Computed values

## Gd3TaO7 (space group P-1, #2)
r2SCAN meta-GGA results
unit cell volume: 302.5 Å³
number of atoms in the cell: 22

## GaAlSb2 (space group Pmn21, #31)
DFT-LDA results
conventional cell volume: 224.7 Å³
number of formula units Z: 2

## Y2RhCuAs2 (space group Pmmn, #59)
r2SCAN meta-GGA results
volume of the conventional unit cell: 231.4 Å³
number of formula units Z: 2

## Co3AgCu2 (space group P3m1, #156)
r2SCAN meta-GGA results
unit cell volume: 73.62 Å³
number of atoms in the cell: 6

## Sc2ZnO4 (space group R3m, #160)
SevenNet-l3i5 (machine-learned potential) results
volume of the conventional unit cell (hexagonal axes, 21 atoms): 264.7 Å³
volume per atom: 12.61 Å³

## As2Cl4 (space group P-1, #2)
r2SCAN+D4 results
conventional cell volume (Z = 1): 177.2 Å³
volume per atom: 29.53 Å³

## Sr3HfRu2O9 (space group P-3m1, #164)
DFT (PBEsol) results
conventional cell volume (Z = 1): 188.0 Å³
volume per atom: 12.53 Å³

## SmMn4Cu3O12 (space group Im-3, #204)
PBE+U results
unit cell volume (Z = 2): 412.0 Å³

## SrHfO3 (space group Imma, #74)
DFT (PBE) results
unit-cell volume (Z = 4): 279.8 Å³

## LaY2O4 (space group R-3m, #166)
r2SCAN+rVV10 results
unit-cell volume (hexagonal axes, Z = 3): 305.1 Å³
volume per atom: 14.53 Å³

## CaBiO2Br (space group Cmcm, #63)
r2SCAN+rVV10 results
volume of the conventional unit cell: 387.8 Å³
number of formula units Z: 4

## Tl3CuCd2F9 (space group C2/m, #12)
r2SCAN+U results
unit cell volume (30 atoms): 477.0 Å³

## Cu6InSn (space group P-6m2, #187)
DFT (PBEsol) results
unit-cell volume (Z = 1): 109.9 Å³
volume per atom: 13.74 Å³

## MgZnHfO4 (space group P4122, #91)
r2SCAN meta-GGA results
unit cell volume (Z = 4): 324.8 Å³

## Ta4TiVO12 (space group Cm, #8)
r2SCAN meta-GGA results
volume of the conventional unit cell: 416.1 Å³
number of atoms in the cell: 36

## CdSn4Te5 (space group I4, #79)
vdW-DF results
cell volume (20 atoms): 718.1 Å³

## Ti4As3 (space group I-43d)
r2SCAN meta-GGA results
cell volume (Z = 4): 450.0 Å³

## Hf4SiC2S (space group P-6m2, #187)
DFT (PBEsol) results
cell volume V (8 atoms): 118.7 Å³

## CsBiTe2 (space group R3m, #160)
rMS-RPBEl results
cell volume V (hexagonal axes, Z = 3): 515.2 Å³

## YAlO3 (space group I4/mcm)
r2SCAN meta-GGA results
volume of the unit cell (Z = 4): 200.7 Å³
volume per atom: 10.04 Å³

## Pd3Ag2Pb (space group Cmmm, #65)
r2SCAN meta-GGA results
volume of the conventional unit cell (Z = 2): 205.1 Å³

## YRe2BC (space group Cmcm, #63)
r2SCAN meta-GGA results
conventional cell volume (20 atoms): 274.4 Å³
volume per atom: 13.72 Å³

## Ba2Sr3Pd (space group C2/m, #12)
WC results
cell volume V (Z = 2): 522.5 Å³

## NaTaSO2 (space group P4/mmm)
DFT-LDA results
cell volume: 73.95 Å³
number of formula units Z: 1

## FeCoPdNi (space group Pmmm, #47)
DFT (PBEsol) results
volume of the unit cell: 47.05 Å³
number of atoms in the cell: 4

## Cd2ZnTe3 (space group P42/mmc)
r2SCAN+rVV10 results
cell volume: 487.0 Å³
number of atoms in the cell: 12

## WTeO6 (space group I4/m, #87)
DFT (PBE) results
unit cell volume (Z = 2): 216.0 Å³
volume per atom: 13.50 Å³

## Mg2AlSbTe2 (space group Imm2, #44)
r2SCAN+rVV10 results
unit cell volume: 383.8 Å³
number of atoms in the cell: 12

## BSi2As (space group I-42d, #122)
r2SCAN0 results
volume of the unit cell (Z = 4): 256.2 Å³

## MgZnSi2Sb4 (space group I-4, #82)
PET-OMAD-S (machine-learned potential) results
cell volume: 455.3 Å³
number of formula units Z: 2

## Cs3Tl2PuO6 (space group C2/m, #12)
r2SCAN meta-GGA results
unit cell volume: 530.6 Å³
number of atoms in the cell: 24
volume per atom: 22.11 Å³

## V10CrMo (space group C2/m, #12)
N12 results
volume of the unit cell (Z = 2): 312.4 Å³
volume per atom: 13.02 Å³